Computed values

DFT-r2SCAN gives W2Si in Fddd a Bader partial charge averaged over W sites of 0.33 e and a Bader partial charge averaged over Si sites of -0.67 e. DFT-r2SCAN predicts that LiCaBiF6 in P-31c has a valence-band separation Ev1 − Ev2 of 0.29 eV. DFT-r2SCAN gives HfNi15Sb4 in P4/mmm an antimony 5p occupation number per atom of 3.6 and an occupied Sb 5p band centre relative to EF of -5.49 eV. DFT-r2SCAN gives YZnIn in P6_3mc (remark: metallic, and in good metals electrons carry most of the heat) a B/G of 1.30, a speed of longitudinal sound waves of 4.68 km/s, a shear-wave speed cs of 2.88 km/s, an average speed of sound of 3.18 km/s, a θ_Debye of 335 K and a minimum phonon thermal conductivity of 0.73 W/m-K.